DFT results

FeNiB2 (Amm2, no. 38) / GGA-PBEsol (remark: other calculations of this phase find no net moment) / total magnetization per formula unit: 0.97 Bohr magnetons
MgO2H2 (I41/amd, no. 141) / vdW-DF-cx / total magnetization per formula unit: 0.00 Bohr magnetons
chalcopyrite MgSnAs2 (I-42d, no. 122) / HSE / total magnetization per formula unit: 0.00 Bohr magnetons
ytterbium monophosphide (Fm-3m, no. 225) / DFT-LDA / total magnetization per formula unit: 0.00 Bohr magnetons
FeRuPt4 (Cmmm, no. 65) / GGA-PBEsol (remark: another spin order may be lower) / total magnetization per formula unit: 3.71 Bohr magnetons
Cd3NiCr8S16 (Cmc21, no. 36) / r²SCAN / total magnetization per formula unit: 22.00 Bohr magnetons
Cs2MgMnF6 (P4/mmm, no. 123) / RS-DDH (remark: other calculations of this phase find no net moment) / total magnetization per formula unit: 5.0 Bohr magnetons
scacchite (manganese dichloride) (R-3m, no. 166) / PBE+D3 (remark: D3 may have made this false; in its own antiferromagnetic order) / total magnetization per formula unit: 0.00 Bohr magnetons
Zn3BeSe4 (I-42m) / r2SCAN+rVV10 / total magnetization per formula unit: 0.00 Bohr magnetons
L12 Fe3Pt (Pm-3m, no. 221) / HSEsol / total magnetization per formula unit: 9.79 Bohr magnetons
Mn2FePtNi4 (Pmm2) / r²SCAN (remark: another spin order may be lower) / total magnetization per formula unit: 13.68 Bohr magnetons
MnCr2Se4 (C2/m, no. 12) / r²SCAN / total magnetization per formula unit: 0.00 Bohr magnetons
BaIrCl6 (R-3m) / v2-sregTM (remark: another spin order may be lower) / total magnetization per formula unit: 0.97 Bohr magnetons
Rb3NaU3Se8 (C2/m, no. 12) / r2SCAN+rVV10 / total magnetization per formula unit: 6.0 Bohr magnetons
CsLiZnSe2 (I-4m2, no. 119) / r2SCAN+rVV10 / total magnetization per formula unit: 0.00 Bohr magnetons
Ba2ScGaTe5 (Cmc21, no. 36) / r2SCAN+rVV10 / total magnetization per formula unit: 0.00 Bohr magnetons
Rb2PuI4Cl2 (P-1, no. 2) / r2SCAN+rVV10 / total magnetization per formula unit: 0.00 Bohr magnetons
MgVF5 (C2/c, no. 15) / DFT-LDA (remark: other calculations of this phase find no net moment) / total magnetization per formula unit: 2.00 Bohr magnetons
bismuth nickel oxide (P21/c, no. 14) / r2SCAN+rVV10 / total magnetization per formula unit: 1.0 Bohr magnetons
CrReO4 (P-1, no. 2) / r2SCAN+U / total magnetization per formula unit: 0.00 Bohr magnetons
Ba2HfFeO6 (Fm-3m, no. 225) / HSE (remark: other calculations of this phase find no net moment) / total magnetization per formula unit: 4.0 Bohr magnetons
wurtzite aluminium nitride (P63mc, no. 186) / r2SCAN+rVV10 / total magnetization per formula unit: 0.00 Bohr magnetons
Sb16Se21S3 (P-1) / HSE06+D3 / total magnetization per formula unit: 0.00 Bohr magnetons
GdNi3IrB (P6/mmm) / r²SCAN (remark: the magnetic order is undecided) / total magnetization per formula unit: 6.50 Bohr magnetons
BaCa2Br6 (C2/c, no. 15) / r2SCAN+rVV10 / total magnetization per formula unit: 0.00 Bohr magnetons
MnMo5 (Cmmm, no. 65) / r²SCAN (remark: not the ground state) / total magnetization per formula unit: 2.53 Bohr magnetons
ZnAlON (Pca21, no. 29) / r2SCAN+rVV10 / total magnetization per formula unit: 0.00 Bohr magnetons
Zr3Fe8Co (R3m, no. 160) / r²SCAN / total magnetization per formula unit: 17.77 Bohr magnetons
tetragonal KN3 (I4/mcm) / HSE / total magnetization per formula unit: 0.00 Bohr magnetons
Li5Ni2F12 (P312) / r2SCAN+U / total magnetization per formula unit: 3.00 Bohr magnetons
Fe13Ag3 (P4/mmm, no. 123) / r²SCAN / total magnetization per formula unit: 36.11 Bohr magnetons
RbAg2Cl3 (Cmc21, no. 36) / HSE / total magnetization per formula unit: 0.00 Bohr magnetons